DFT results

1. Gd2Be2GeO7 (space group P-421m), at 600 K: r2SCAN meta-GGA ω at 50% κph accumulation (100 nm grains) 65 cm^-1, ω at 90% κph accumulation (100 nm grains) 346 cm^-1
2. Y2CS (space group R-3m), at 300 kelvin: r2SCAN meta-GGA ω at 50% κph accumulation (100 nm grains) 122 cm^-1, ω at 90% κph accumulation (100 nm grains) 239 cm^-1
3. BaSb2O6 (space group P-31m), at 600 kelvin: r2SCAN meta-GGA ω at 50% κph accumulation (100 nm grains) 86 cm^-1, ω at 90% κph accumulation (100 nm grains) 297 cm^-1
4. Mg4GeSi (space group P4/mmm), at 300 K: r2SCAN meta-GGA ω at 50% κph accumulation (100 nm grains) 119 cm^-1, ω at 90% κph accumulation (100 nm grains) 228 cm^-1
5. CoAsO4 (space group I41md), at 300 kelvin: r2SCAN+U ω at 50% κph accumulation (100 nm grains) 161 cm^-1, ω at 90% κph accumulation (100 nm grains) 342 cm^-1
6. α-FeP4 (space group P21/c), at 300 kelvin: r2SCAN meta-GGA ω at 50% κph accumulation (100 nm grains) 162 cm^-1, ω at 90% κph accumulation (100 nm grains) 268 cm^-1
7. ScTe (space group P63/mmc), at 600 kelvin: r2SCAN meta-GGA ω at 50% κph accumulation (100 nm grains) 64 cm^-1, ω at 90% κph accumulation (100 nm grains) 108 cm^-1
8. TmBi2O4Cl (space group P4/mmm), at 600 kelvin: r2SCAN meta-GGA ω at 50% κph accumulation (100 nm grains) 72 cm^-1, ω at 90% κph accumulation (100 nm grains) 350 cm^-1